cubic Na8SeS3 (No. 221); DFT (PBEsol); conventional cell volume 282.2 Å³; number of formula units Z 1; volume per atom 23.52 Å³
monoclinic HgZr2I2Br2 (No. 12); HISS; conventional cell volume (14 atoms) 489.7 Å³
hexagonal indium gallium selenide InGaSe3 (No. 194); PET-OMat-S (machine-learned potential); conventional cell volume (Z = 2) 258.8 Å³; volume per atom 25.88 Å³
Zn2SiO4 (Fd-3m); r2SCAN meta-GGA; conventional cell volume 540.0 Å³; number of formula units Z 8
monoclinic potassium lithium magnesium oxide KLiMg3O4 (No. 8); BEEF-vdW; conventional cell volume (Z = 2) 231.6 Å³
tetragonal silver cobalt bromide Ag2CoBr4 (No. 121); r2SCAN+U+rVV10; conventional cell volume (14 atoms) 407.8 Å³
tetragonal Ta-W-Ga compound TaW2Ga (No. 123); MS-PBEl; conventional cell volume 63.62 Å³; number of atoms in the cell 4
Sr2OsH6 (Fm-3m); r2SCAN meta-GGA; conventional cell volume 441.7 Å³; number of atoms in the cell 36; volume per atom 12.27 Å³
monoclinic Bi4Te2S (No. 12); r2SCAN+D3(BJ); conventional cell volume 458.0 Å³; number of atoms in the cell 14
AcTeSe (P4/nmm); r2SCAN meta-GGA; conventional cell volume 188.3 Å³; number of atoms in the cell 6
cubic Li-Pt-Cd compound LiPtCd2 (No. 225); DFT (PBEsol); conventional cell volume (16 atoms) 266.5 Å³; volume per atom 16.66 Å³
xanthoconite (Ag3AsS3); DFT-LDA; conventional cell volume (Z = 8) 1103 Å³; volume per atom 19.69 Å³
B2 AuY (Pm-3m); DFT (PBEsol); conventional cell volume 44.64 Å³; number of atoms in the cell 2; volume per atom 22.32 Å³
tetragonal zirconium titanium nitride ZrTi4N5 (No. 139); DFT (PBEsol); conventional cell volume 197.7 Å³; number of formula units Z 2
hexagonal Mg-Rh-Al compound Mg2RhAl (No. 194); r2SCAN meta-GGA; conventional cell volume (Z = 2) 140.1 Å³
Na2Li2MnO4 (C2/m); r2SCAN+U; conventional cell volume (Z = 2) 188.5 Å³
C6H23N3NiO7Se (P-1); r2SCAN+rVV10; conventional cell volume 664.8 Å³; number of formula units Z 2
tetragonal copper silver selenide Cu5AgSe (No. 123); r2SCAN+rVV10; conventional cell volume 98.19 Å³; number of formula units Z 1
orthorhombic Hf-Co-Al compound HfCoAl2 (No. 63); r2SCAN meta-GGA; conventional cell volume 244.0 Å³; number of atoms in the cell 16
orthorhombic W-Cu-Al compound W3Cu2Al4 (No. 21); EAM (force field); conventional cell volume 290.6 Å³; number of formula units Z 2
tetragonal scandium niobium oxide ScNbO4 (No. 88); DFT (PBEsol); conventional cell volume 258.1 Å³; number of atoms in the cell 24
cubic hafnium ruthenium telluride HfRuTe (No. 216); r2SCAN meta-GGA; conventional cell volume (12 atoms) 245.5 Å³
cubic Mn-Pd-Pb compound MnPd2Pb (No. 225); r2SCAN meta-GGA; conventional cell volume (16 atoms) 276.3 Å³
monoclinic lanthanum bismuth oxide LaBi5O9 (No. 8); r2SCAN meta-GGA; conventional cell volume (Z = 2) 511.5 Å³
monoclinic yttrium scandium aluminum nitride Y3Sc2AlN6 (No. 10); PET-OMat-S (machine-learned potential); conventional cell volume 155.1 Å³; number of formula units Z 1; volume per atom 12.92 Å³
monoclinic zinc mercury oxide Zn5HgO6 (No. 12); SevenNet-l3i5 (machine-learned potential); conventional cell volume 265.8 Å³; number of atoms in the cell 24; volume per atom 11.07 Å³
tetragonal sodium lithium silver iodide NaLi2AgI4 (No. 82); DFT (PBEsol); conventional cell volume 556.7 Å³; number of formula units Z 2; volume per atom 34.79 Å³
tetragonal Ba-Rh-Pd-Bi compound Ba2Rh3PdBi4 (No. 115); r2SCAN+rVV10; conventional cell volume 249.9 Å³; number of atoms in the cell 10
tetragonal Y-Zr-Ag compound Y2Zr2Ag (No. 139); r2SCAN meta-GGA; conventional cell volume 250.8 Å³; number of formula units Z 2; volume per atom 25.08 Å³
hexagonal barium gallium antimonide Ba5Ga5Sb (No. 187); r2SCAN meta-GGA; conventional cell volume (11 atoms) 339.9 Å³; volume per atom 30.90 Å³
monoclinic Ag3ZnMg2Sr2Si4 (No. 8); PET-MAD-S 1.6 (machine-learned potential); conventional cell volume 497.5 Å³; number of formula units Z 2
cubic AlPb2SbO6 (No. 225); r2SCAN+rVV10; conventional cell volume 476.4 Å³; number of atoms in the cell 40